DFT results

Formula; Symmetry; Theory; Result
CsNaAg2I4; I222, No. 23; HSE06; "calculated least direct gap 3.95 eV; calculated band gap with spin-orbit coupling 3.03 eV; calculated least direct gap with spin-orbit coupling 3.70 eV"
CaZn2O3; Immm, No. 71; HSEsol; lowest optical phonon at the zone centre (negative if imaginary) -116.4 cm⁻¹
Sr2TcH6; Fm-3m, No. 225; r2SCAN; "mean Bader charge (Sr) 1.50 e; mean Bader charge (Tc) 0.42 e; mean Bader charge (H) -0.57 e"
Sr2Zn3Ga4Al; P-4m2, No. 115; r2SCAN; "shear modulus 40.0 GPa; Young's modulus 98.2 GPa; Poisson ratio 0.23; density 5.54 g/cm³; hydrostatic bulk modulus 59.4 GPa; universal anisotropy index 0.41"
BaTaF7; Pa-3, No. 205; r2SCAN; "calculated least direct gap 6.54 eV; calculated band gap with spin-orbit coupling 6.48 eV"
Pd4Ag; R-3m, No. 166; r2SCAN; "log moment slope with log volume 0.56; hydrostatic bulk modulus 165 GPa"
CaGaO(BO3); Ccc2, No. 37; r2SCAN; "rms displacement along one axis at 0 K (Ca) 0.048 Å; rms displacement along one axis at 0 K (Ga) 0.039 Å; rms displacement along one axis at 0 K (B) 0.055 Å; rms displacement along one axis at 0 K (O) 0.061 Å"
LiAlO2; R-3m; HSE06; calculated band gap 5.60 eV